1. zinc-blende BP in F-43m: DFT-PBE unit-cell volume 93.97 Å³, number of atoms in the cell 8, volume per atom 11.75 Å³
2. SnGeSi₁₄ in P4̄2m: PET-OMat-S (machine-learned potential) unit cell volume 342.2 Å³, number of formula units Z 1, volume per atom 21.39 Å³
3. ordered Sn₀.₇Si₀.₃ in R3m: BEEF-vdW unit-cell volume (hexagonal axes) 956.8 Å³, number of atoms in the cell 30
4. ZrTa2MoB4 in Pmm2: TPSS cell volume V 91.82 Å³, number of atoms in the cell 8
5. CdPbAs₂ in P4̄m2: vdW-DF2 cell volume V 137.6 Å³, number of formula units Z 1, volume per atom 34.39 Å³
6. Ag₈Al in I4/mmm: EAM (force field) volume of the conventional unit cell (18 atoms) 305.8 Å³, volume per atom 16.99 Å³
7. HfZrCu2Si4 in P4mm: PET-MAD-S 1.6 (machine-learned potential) cell volume V 121.9 Å³, number of formula units Z 1
8. ZrAl2Ge in I4/mmm: DFT-r2SCAN unit cell volume 138.4 Å³, number of formula units Z 2
9. RuRhAl₄ in P4/mmm: DFT-r2SCAN unit cell volume 83.04 Å³, number of formula units Z 1, volume per atom 13.84 Å³
10. ZrSiN2O in Cc: DFT-PBEsol volume of the conventional unit cell (20 atoms) 306.8 Å³
11. SnGeSeTe in R3m: DFT (LDA) unit cell volume (hexagonal axes) 306.3 Å³, number of formula units Z 3, volume per atom 25.52 Å³
12. nitrogen(III) fluoride (NF₃) in R3c: r2SCAN+rVV10 volume of the unit cell (hexagonal axes) 330.0 Å³, number of atoms in the cell 24